Calculations on a Mg-on-La substitution in triclinic La2W2O9 (lattice site 2i, frac. coords [0.34, 0.85, 0.74]) with r²SCAN with HSE06 band edges (remark: further charges may be stable) yield a number of unpaired electrons in the +3 charge state of 0.00, a number of unpaired electrons in the +1 charge state of 0.00, a number of unpaired electrons in the 0 charge state of 1 and a number of unpaired electrons in the -1 charge state of 0.00.

Calculations on CaRhAl11 (C2/m) with r²SCAN yield an EFG tensor eigenvalue V_zz for Ca of -0.58 ×10²¹ V/m², an EFG asymmetry parameter η at the Ca site of 0.09, a magnitude of the Ca quadrupole coupling constant of 0.574 MHz and a maximum calcium nuclear quadrupole resonance (NQR) frequency of 0.123 MHz.

With r²SCAN+rVV10, we obtain for TlAs4O6Br (P6/mmm, no. 191) a ratio of bulk to shear moduli (K/G) of 1.96, a longitudinal elastic wave velocity (v_l) of 3.93 km/s, a S-wave velocity V_S of 2.16 km/s, a Debye sound velocity v_D of 2.41 km/s, a Debye temp. of 274 K and a κ_L,min of 0.67 W m⁻¹ K⁻¹.

With PBEsol, we obtain for MoRu5 (P-62m, no. 189) a density of states N(E) averaged over approximately E_F ± 0.2 eV of 0.780 states/eV per atom.

Calculations on Co4Ni8Zn3Ga (P4/mmm, no. 123) with r²SCAN yield a volume of 11.2 Å³ per atom.

Calculations on Rh2CoAl3 (P4/mmm, no. 123) with HISS yield a lowest Γ-point phonon frequency excluding acoustic modes (imaginary reported as negative) of 123.7 cm⁻¹.

With PBEsol with the gap of HSE06, with independent particles, we obtain for Sc3Pd2AuSiSb2 (Imm2, no. 44) (gap: HSE06, wavelength: 365, period: 100, width: 30, height: 150) an index of refraction of the film at 365 nm of 3.20 and an Im(ñ) of the film at 365 nm of 2.73.

With r²SCAN, we obtain for BaSrGaNbO6 (R-3m, no. 166) (2:2 superlattice) (remark: doubtful) a harmonic mean of the directional hole effective masses of 1.265 m0.

Calculations on SrVOF5 (Pbcm, no. 57) with r²SCAN yield an EFG tensor eigenvalue V_zz for Sr of -8.80 ×10²¹ V/m², an EFG asymmetry parameter η at the Sr site of 0.05, a magnitude of the Sr quadrupole coupling constant of 64.9 MHz, a maximum strontium nuclear quadrupole resonance (NQR) frequency of 10.8 MHz, an EFG tensor eigenvalue V_zz for V of -6.89 ×10²¹ V/m² and an EFG asymmetry parameter η at the V site of 0.08.

Calculations on Sr3Fe2Ge3O12 (Ia-3d) with r²SCAN+U yield an E_f of -2.39 eV per atom.

Calculations on tetragonal platinum(II) sulfide with r²SCAN yield an average LO phonon energy of 16 meV.

Calculations on C12H8O4S4 (C2221, no. 20) (+2.4% isotropic strain within the (001) plane) with sX-LDA yield a calculated energy band gap of 1.99 eV.

With r²SCAN+rVV10 with HSE06 band edges, we obtain for cubic RuAl (100) deposited on rhombohedral NaLuS2 (0001), fit 4 (remark: this method failed a lab check: a barrier's change between two metals on one substrate) an electron injection barrier of 0.675 eV and a hole injection barrier of 2.57 eV.

Calculations on MgIrPdIn (F-43m, no. 216) with r²SCAN yield an electronic DOS at the Fermi energy of 0.38 per eV per atom.

With ωB97X, we obtain for Cs2K2Mg4SbAs3 (I4mm, no. 107) a calculated energy band gap of 5.23 eV.

With r²SCAN, we obtain for Ca3PtAu3 (C2/m, no. 12) an avg. Bader vol. (Ca) of 14.1 Å^3, an avg. Bader vol. (Pt) of 27.1 Å^3 and an avg. Bader vol. (Au) of 31.8 Å^3.

Calculations on Ba2LaUO6 (R-3, no. 148) with r²SCAN+U yield a volume of 17.7 Å³ per atom.

Calculations on a Nb-on-Zr substitution in zirconium tungstate (P213, no. 198) with r²SCAN with HSE06 band edges yield a number of unpaired electrons in the +1 charge state of 0.00, a number of unpaired electrons in the 0 charge state of 1, a number of unpaired electrons in the -1 charge state of 2 and a number of unpaired electrons in the -2 charge state of 3.

With r²SCAN, we obtain for NaAmO2(CO3) (P63/mmc, no. 194) an abs(m_spin) on Am (SOC) of 3.27 μ_B and a total spin magnetic moment with spin-orbit coupling of 3.90 μB per formula unit.

Calculations on amorphous Hf76Al14Si5Zr5 oxynitride with 33% N with r²SCAN+rVV10 (remark: a learned potential made the glass) yield a volumetric mass density of 8.73 g/cc.

With HSE06, we obtain for Zn2PbO4 (Cmmm) a calculated energy band gap of 1.49 eV.

Calculations on Ca3Pd2Au4 (C2/m) with r²SCAN yield a free-carrier plasma energy without interband screening of 4.49 eV, a lowest unscreened intraband plasma energy over electric-field directions of 3.03 eV, a lowest plasmon energy ħω_pl of 9.50 eV, a plasmonic figure of merit −ε′/ε″ at 633 nm of 0.37, a solar absorptance at zero transmittance of 39 % and a light transmittance τ_v of a 10 nm layer of 39 %.

Calculations on amorphous Si86Y14 oxynitride with 72% N with r²SCAN+rVV10 (remark: a learned potential made the glass; this method failed its lab check; its conductivities tend to be low) yield a κ_AF(100 K) of 0.415 W m⁻¹ K⁻¹, a κ_AF(150 K) of 0.655 W m⁻¹ K⁻¹, a κ_AF(200 K) of 0.841 W m⁻¹ K⁻¹, a κ_AF(250 K) of 0.981 W m⁻¹ K⁻¹, a κ_AF(400 K) of 1.23 W m⁻¹ K⁻¹ and a κ_AF(500 K) of 1.32 W m⁻¹ K⁻¹.

With r²SCAN, we obtain for SrAu6Zn3 (P21/c, no. 14) an E_f of -0.36 eV per atom.

Calculations on Ba6Nb5S17 (P1, no. 1) with r²SCAN yield a shear modulus of elasticity of 10 GPa and a Young modulus of 28 GPa.

With r²SCAN, we obtain for MgZn2P2 (P-3m1, no. 164) a vibrational Helmholtz free energy at 50 K of 36 meV atom⁻¹, a vibrational Helmholtz free energy at 100 K of 32 meV atom⁻¹, a vibrational Helmholtz free energy at 200 K of 16 meV atom⁻¹, a vibrational Helmholtz free energy at 298 K of -11 meV atom⁻¹, a vibrational Helmholtz free energy at 600 K of -136 meV atom⁻¹ and a vibrational Helmholtz free energy at 1000 K of -361 meV atom⁻¹.

Calculations on barium holmium tantalate (I4/m, no. 87) (gap: HSE06, wavelength: 589, thickness: 500) with r²SCAN with independent particles and HSE06's gap, at long wavelengths yield a n(0) (IPA) of 2.01 and a long-wavelength birefringence in the independent-particle approximation of 0.005.

With LDA, we obtain for Sc2NiAs (Amm2, no. 38) (-1% isotropic strain within the (001) plane) a density of states N(E) averaged over approximately E_F ± 0.2 eV of 0.680 states/eV per atom and a ⟨v_F⟩ of 2.583 10⁵ m/s.

Calculations on MgTe (P42/mnm) (at 300 K) with r²SCAN+rVV10 yield a lattice thermal conductivity along the a axis of 4.0 W m⁻¹ K⁻¹, a κ_L,b of 4.0 W m⁻¹ K⁻¹ and a lattice thermal conductivity along the c axis of 5.3 W m⁻¹ K⁻¹.

With r²SCAN, we obtain for Ti8Al4CO3 (P-3m1) an optical absorption per unit volume of a small spherical particle in water between 400 and 700 nm of 16 μm²/μm³ and an optical absorption per unit volume of a small spherical particle in water between 700 and 1350 nm of 4.8 μm²/μm³.

Calculations on Sr2Ca2MgCdAs2Sb2 (Cm, no. 8) with LAK yield a volume of 30.5 Å³ per atom.

Calculations on AgZn2Al (R-3m, no. 166) with r²SCAN yield a volume of 15.5 Å³ per atom.